tetragonal HfTaC2 (space group P4/nmm), (100) slab, d_slab = 9.6 Å by r²SCAN (remark: doubtful: it includes the strain energy of another functional's geometry) → γ_surf 3.62 J/m^2
monoclinic CuAgHgSnSe2Te2 (space group C2) by PET-OMat-S (machine-learned potential) → lowest zone-centre optic mode frequency (negative when imaginary) 25.89 cm-1
BaCu2TiS4 (space group I222), at 3 GPa by evGW@r2SCAN → theoretical band gap 1.94 eV
BaSrCr2O8 (space group R-3) by r2SCAN shifted to the HSE06 gap → photon energy at which the direct absorption coefficient reaches 1 μm⁻¹ 4.61 eV, theoretical energy difference ΔE (absorption onset minus band gap) 0.01 eV, photon energy at which the direct absorption coefficient reaches 10 μm⁻¹ 4.63 eV, optical absorption coefficient for vertical transitions at a wavelength of 589 nm 0.00 per μm, theoretical maximum power conversion efficiency of a 0.5 μm thick solar cell from direct absorption 0.0 %
rhombohedral AgHIBr (space group R3m) by r2SCAN+rVV10 → formation energy from the elements -0.18 eV per atom
orthorhombic BaMgPdZn2 (space group Imm2) by r²SCAN → unscreened intraband plasma energy 4.72 eV, lowest unscreened intraband plasma energy over electric-field directions 4.19 eV, lowest plasmon energy ħω_pl 10.11 eV, plasmonic FOM (−Re ε/Im ε) at 633 nm 0.96, solar absorptance of an opaque sample 28 %, daylight transmittance of a 10 nm film 33 %
TiGa3–SiGe (110) interface by r2SCAN with HSE06 band edges (remark: this method failed its lab check) → n-type Schottky barrier 0.73 eV, p-type Schottky barrier 0.31 eV
monoclinic BaVO(H2PO4)(PO4)·H2O (space group P21/c) by r2SCAN+U → energy above the convex hull 0.0 meV atom⁻¹, volumetric mass density 3.54 g/cm^3
triclinic C15H12N4OS (space group P-1) by r2SCAN+rVV10 → single-crystal elastic constant C44 13.6 GPa, single-crystal elastic constant C55 2.8 GPa, single-crystal elastic constant C66 3.0 GPa, single-crystal elastic constant C14 0.7 GPa, single-crystal elastic constant C15 -0.5 GPa, single-crystal elastic constant C16 -2.3 GPa
MgCl2, sheet by DFT-LDA → average electron effective mass 0.38 mₑ
orthorhombic molybdenum(VI) oxide (space group Cmcm) by HSE06+SOC → conductivity-to-relaxation-time ratio (undoped, a direction, 600 K) 0.00083 ×10¹⁸ per Ω m s, conductivity-to-relaxation-time ratio (undoped, a direction, 900 K) 0.045 ×10¹⁸ per Ω m s, intrinsic b-axis conductivity normalised by the relaxation time τ at 600 K 3.3e-07 ×10¹⁸ per Ω m s, intrinsic b-axis conductivity normalised by the relaxation time τ at 900 K 1.3e-05 ×10¹⁸ per Ω m s, conductivity-to-relaxation-time ratio (undoped, c direction, 600 K) 0.00069 ×10¹⁸ per Ω m s, conductivity-to-relaxation-time ratio (undoped, c direction, 900 K) 0.037 ×10¹⁸ per Ω m s
Y3PTe2 (space group C2/m) by r2SCAN+rVV10 → bulk modulus 73 GPa